Calculated properties

TaLaMg₂O₆ (space group C2/m, No. 12) | HSE06 (remark: doubtful) | hole mass (harmonic mean over directions) 1.610 m_e